DFT results

Formula  Space group  Theory  Remark  Result
Sn3U  Pm-3m  HSE06  not the ground state; doubtful  unit cell volume (4 atoms) 103.6 Å³
SnAuCd  F-43m  revTPSS  -  unit cell volume 276.4 Å³; number of formula units Z 4
CdSnSeTe  Ima2  SevenNet-0 (machine-learned potential)  -  unit cell volume (Z = 4) 476.0 Å³; volume per atom 29.75 Å³
ZnMgO2  R-3m  rigid-ion Morse (force field)  -  unit cell volume (hexagonal axes) 111.4 Å³; number of formula units Z 3; volume per atom 9.286 Å³
TiHf3O8  P-43m  r2SCAN  -  unit cell volume 128.6 Å³; number of formula units Z 1
AuPd6Fe  P4/mmm  PBE  -  unit cell volume 122.9 Å³; number of formula units Z 1
MnIF7  C2/m  r2SCAN  -  unit cell volume (Z = 4) 537.5 Å³
NdB6  Pm-3m  PBE0  -  unit cell volume 69.86 Å³; number of formula units Z 1